Simulation summary

formula & space group & system & method & median mean free path of heat carriers [nm] & v_median of heat-carrying phonons [km/s] & median τ of heat-carrying phonons [ps] \\
\hline
A15 Nb3Pt & - & at 600 kelvin & r2SCAN & 14 & 2.5 & 6.1 \\
CoPtF6 & R-3 & at 600 kelvin & r2SCAN+U & 13 & 2.7 & 4.6 \\